Simulation summary

Calculations on Na19Sm13Bi8O40 (space group P1) with r2SCAN+rVV10 (remark: 4f moments left out) yield a net moment of 0.00 μB/atom.